Computed values

tetragonal Ba₂NdCu₂NbO₈ [No. 123] was studied in r2SCAN shifted to the HSE06 gap (remark: 4f levels left out), where its calculated offset of the absorption onset above the band gap equals 0.50 eV, its energy at which direct absorption first reaches 10 per micrometre equals 2.87 eV, its α_dir(589 nm) equals 0.00 per μm and its limiting efficiency of a 0.5-micrometre-thick solar cell based on the direct absorption spectrum equals 5.6 %.
triclinic NaMo₃O₄(PO₄)₃ [No. 2] was studied in r2SCAN+U shifted to the HSE06 gap, where its calculated offset of the absorption onset above the band gap equals 0.83 eV, its energy at which direct absorption first reaches 10 per micrometre equals 4.47 eV, its α_dir(589 nm) equals 0.00 per μm and its limiting efficiency of a 0.5-micrometre-thick solar cell based on the direct absorption spectrum equals 7.6 %.
Within r2SCAN+rVV10 shifted to the HSE06 gap, monoclinic ZrSnS₄ [No. 12] is found to have a calculated offset of the absorption onset above the band gap of 0.89 eV, an energy at which direct absorption first reaches 10 per micrometre of 2.27 eV, an α_dir(589 nm) of 6.7 per μm and a limiting efficiency of a 0.5-micrometre-thick solar cell based on the direct absorption spectrum of 11.9 %.
Within r2SCAN+rVV10 shifted to the HSE06 gap, rhombohedral Bi₂S₃ [No. 166] is found to have a calculated offset of the absorption onset above the band gap of 0.51 eV, an energy at which direct absorption first reaches 10 per micrometre of 2.35 eV, an α_dir(589 nm) of 3.2 per μm and a limiting efficiency of a 0.5-micrometre-thick solar cell based on the direct absorption spectrum of 21.7 %.
monoclinic Sr₂ScReO₆ [No. 14] was studied in r2SCAN shifted to the HSE06 gap, where its calculated offset of the absorption onset above the band gap equals 0.03 eV, its energy at which direct absorption first reaches 10 per micrometre equals 1.48 eV and its limiting efficiency of a 0.5-micrometre-thick solar cell based on the direct absorption spectrum equals 31.9 %.
Within r2SCAN shifted to the HSE06 gap, orthorhombic Ag₈SiSe₆ [No. 31] is found to have a calculated offset of the absorption onset above the band gap of 0.08 eV, an energy at which direct absorption first reaches 10 per micrometre of 2.58 eV, an α_dir(589 nm) of 6.8 per μm and a limiting efficiency of a 0.5-micrometre-thick solar cell based on the direct absorption spectrum of 28.1 %.
Within r2SCAN+rVV10 shifted to the HSE06 gap, orthorhombic Ge₂SeS [No. 26] is found to have a calculated offset of the absorption onset above the band gap of 0.46 eV, an energy at which direct absorption first reaches 10 per micrometre of 2.27 eV, an α_dir(589 nm) of 3.0 per μm and a limiting efficiency of a 0.5-micrometre-thick solar cell based on the direct absorption spectrum of 19.2 %.
Within r2SCAN shifted to the HSE06 gap, MgHgS2 [R-3m] is found to have a calculated offset of the absorption onset above the band gap of 0.49 eV, an energy at which direct absorption first reaches 10 per micrometre of 3.78 eV, an α_dir(589 nm) of 0.00 per μm and a limiting efficiency of a 0.5-micrometre-thick solar cell based on the direct absorption spectrum of 3.3 %.
triclinic KMoH₂Br₈ [No. 2] was studied in r2SCAN+U+rVV10 shifted to the HSE06 gap, where its calculated offset of the absorption onset above the band gap equals 0.06 eV, its energy at which direct absorption first reaches 10 per micrometre equals 1.34 eV and its limiting efficiency of a 0.5-micrometre-thick solar cell based on the direct absorption spectrum equals 31.0 %.
Within r2SCAN+rVV10 shifted to the HSE06 gap, triclinic C₉H₁₄EuN₃O₁₀S₃ [No. 2] is found to have a calculated offset of the absorption onset above the band gap of 0.01 eV, an α_dir(589 nm) of 0.00 per μm and a limiting efficiency of a 0.5-micrometre-thick solar cell based on the direct absorption spectrum of 18.0 %.
Within r2SCAN shifted to the HSE06 gap, monoclinic IrSe₂F [No. 12] is found to have a calculated offset of the absorption onset above the band gap of 0.31 eV, an energy at which direct absorption first reaches 10 per micrometre of 1.96 eV and a limiting efficiency of a 0.5-micrometre-thick solar cell based on the direct absorption spectrum of 23.6 %.
Within r2SCAN+rVV10 shifted to the HSE06 gap, monoclinic MoO₃ [No. 7] is found to have a calculated offset of the absorption onset above the band gap of 0.99 eV, an energy at which direct absorption first reaches 10 per micrometre of 3.96 eV, an α_dir(589 nm) of 0.00 per μm and a limiting efficiency of a 0.5-micrometre-thick solar cell based on the direct absorption spectrum of 3.6 %.
Within r2SCAN+rVV10 shifted to the HSE06 gap, monoclinic RuSe₂Br₆ [No. 12] is found to have a calculated offset of the absorption onset above the band gap of 0.35 eV, an energy at which direct absorption first reaches 10 per micrometre of 2.61 eV, an α_dir(589 nm) of 0.00 per μm and a limiting efficiency of a 0.5-micrometre-thick solar cell based on the direct absorption spectrum of 13.7 %.
Within r2SCAN+U shifted to the HSE06 gap, red bronze KMo₃O₉ [No. 12] is found to have a calculated offset of the absorption onset above the band gap of 0.02 eV, an energy at which direct absorption first reaches 10 per micrometre of 1.12 eV and a limiting efficiency of a 0.5-micrometre-thick solar cell based on the direct absorption spectrum of 32.1 %.
Sr2ZnUS5 [Cmc21] was studied in r2SCAN shifted to the HSE06 gap, where its calculated offset of the absorption onset above the band gap equals 0.08 eV and its energy at which direct absorption first reaches 10 per micrometre equals 2.70 eV.
Within r2SCAN+U shifted to the HSE06 gap, monoclinic GeVMoO₆ [No. 7] is found to have a calculated offset of the absorption onset above the band gap of 0.34 eV, an energy at which direct absorption first reaches 10 per micrometre of 1.53 eV and a limiting efficiency of a 0.5-micrometre-thick solar cell based on the direct absorption spectrum of 22.6 %.